First-principles data

[r2SCAN] orthorhombic ordered Sr2.5Ca0.5AlO4F (space group Fmm2): gap slope with pressure = 88.8 meV/GPa, calculated gap slope with log volume = -9.07 eV, hydrostatic bulk modulus = 102 GPa
[PBEsol] rhombohedral CaIn2SnO6 (calcium indium tin oxide) (space group R3), -0.75% biaxial strain in the (10-10) plane: lowest optical phonon at the zone centre (negative if imaginary) = 131.0 cm⁻¹, mean electronic relative permittivity = 4.537, long-wavelength refractive index (mean over directions) = 2.130
[r2SCAN] tetragonal AgBaSeF (space group P4/nmm): field gradient Vzz (Se) = 5.56 ×10²¹ V/m², field gradient's asymmetry (Se) = 0.00, field gradient Vzz (F) = 0.35 ×10²¹ V/m², field gradient's asymmetry (F) = 0.00
[PBEsol] trigonal TaHfCN (space group P3m1): density of states within about 0.2 eV of the Fermi level = 0.468 states/eV per atom
[r2SCAN+rVV10] cubic TaN(100)/cubic BaS(100) interface: shortest distance across = 2.81 Å, interface dipole = 0.90 eV
[r2SCAN] tetragonal Cu15Al4Si (copper aluminum silicide) (space group P4/mmm): reflectance (450 nm) = 51 %, reflectance (550 nm) = 47 %, reflectance (633 nm) = 76 %, reflectance (650 nm) = 78 %
[PET-OMat-S (machine-learned potential)] NbPt6Sn (space group P4/mmm): elastic constant C44 = 54.04 GPa, Poisson's ratio (Hill average) = 0.363, longitudinal speed of sound in a polycrystal = 4.064 km/s, transverse speed of sound in a polycrystal = 1.887 km/s, elastic Debye temperature = 248.9 K
[r2SCAN+rVV10] triclinic C12H16Br2CuN2O3 (space group P-1): mean Bader basin volume (N) = 12.8 Å³, mean Bader basin volume (H) = 5.4 Å³, mean Bader basin volume (Cu) = 10.5 Å³, mean Bader basin volume (C) = 10.3 Å³, mean Bader basin volume (O) = 16.1 Å³, mean Bader basin volume (Br) = 39.0 Å³
[r2SCAN+rVV10] KPuBr4 (space group C2/m): magnetisation = 0.27 T
[HISS] orthorhombic Sr3PbH2 (strontium lead hydride) (space group Cmcm): calculated smallest direct gap = 0.627 eV, hole mass (harmonic mean over directions) = 0.438 m_e, shear modulus (Hill average) = 20.20 GPa, Young's modulus (Hill average) = 49.05 GPa, Poisson's ratio (Hill average) = 0.214, longitudinal speed of sound in a polycrystal = 3.416 km/s
[r2SCAN+rVV10] hexagonal NbSe2(0001)/hexagonal Pt2Si3(0001) interface: shortest distance across = 2.50 Å, contact potential = 1.37 eV
[HSE06+SOC] anti-Ruddlesden-Popper Ba4Sb2O (space group I4/mmm), negative charge carriers (e⁻): highest power factor over relaxation time (300 K) = 2.4 ×10¹⁰ W/(m K² s), highest power factor over relaxation time (600 K) = 6.5 ×10¹⁰ W/(m K² s)